DFT results

| Formula | Symmetry | Case | Theory | ω at 50% κph accumulation [cm-1] | ω at 90% κph accumulation [cm-1] |
|---|---|---|---|---|---|
| CdS (cadmium(II) sulfide) | No. 186 | absolute temperature 300 K | r²SCAN+rVV10 | 34 | 71 |
| TaS4 | C2/c | at 300 K | r²SCAN+rVV10 | 40 | 104 |
| RuOF3 | P212121 | at 600 K | r²SCAN | 56 | 274 |
| FeAlTiO5 | No. 36 | absolute temperature 300 K | r²SCAN+U | 74 | 209 |
| Ba4In2Te2S5 | P4/mbm | at 600 K | r²SCAN+rVV10 | 34 | 84 |
| Sr2Cu3O5 | No. 65 | absolute temperature 600 K | r²SCAN | 80 | 251 |
| Ba2P7I | No. 11 | absolute temperature 300 K | r²SCAN+rVV10 | 39 | 83 |
| MgPdO3 | No. 161 | absolute temperature 300 K | r²SCAN | 96 | 198 |
| SrB4S7 | Pmn21 | at 600 K | r²SCAN | 107 | 332 |
| La3CuSnSe7 | No. 173 | absolute temperature 300 K | r²SCAN+rVV10 | 29 | 72 |
| Ga4CO4 | Cmc21 | at 600 K | r²SCAN | 59 | 140 |
| Ba2ZnGeO | No. 11 | absolute temperature 300 K | r²SCAN+rVV10 | 35 | 90 |
| AlCmO3 | No. 167 | absolute temperature 300 K | r²SCAN | 89 | 466 |
| CuPt-ordered Ga2AsP | R3m | at 600 K | r²SCAN | 58 | 119 |
| Mn2VF6 | P42/mnm | at 300 K | r²SCAN+U | 75 | 184 |
| MgZn7O8 | Cm | at 300 K | r²SCAN | 64 | 127 |
| YBiS3 | P21/m | at 300 K | r²SCAN+rVV10 | 34 | 96 |
| high-temperature clinoenstatite (MgSiO3) | C2/c | at 300 K | r²SCAN | 91 | 301 |
| Ca2Sc2Si2O | No. 139 | absolute temperature 600 K | r²SCAN | 77 | 219 |
| Cs2PtF6 (caesium hexafluoroplatinate(IV)) | No. 164 | absolute temperature 300 K | r²SCAN | 38 | 73 |
| RbBaPS4 | Pnma | at 300 K | r²SCAN+rVV10 | 28 | 156 |
| Bi2InS4Cl | No. 12 | absolute temperature 300 K | r²SCAN+rVV10 | 43 | 175 |
| Cu3PtO6 | No. 146 | absolute temperature 600 K | r²SCAN | 71 | 186 |
| SrLaON | No. 51 | absolute temperature 600 K | r²SCAN | 51 | 146 |
| KSi (potassium monosilicide) | No. 142 | absolute temperature 300 K | r²SCAN | 36 | 98 |
| CaNi(AsO4)(OH) | P212121 | at 600 K | r²SCAN+U | 66 | 132 |
| Al2V2O7 | No. 15 | absolute temperature 300 K | r²SCAN+U | 88 | 342 |
| La2CuN2F2 | No. 139 | absolute temperature 300 K | r²SCAN | 72 | 232 |
| La2WN4 | Fddd | at 600 K | r²SCAN | 50 | 161 |
| cadmium metagermanate perovskite | - | absolute temperature 600 K | r²SCAN | 70 | 292 |
| AuGaS2 | No. 9 | absolute temperature 300 K | r²SCAN | 29 | 91 |
| pekovite (SrSi2B2O8) | - | absolute temperature 600 K | r²SCAN | 74 | 420 |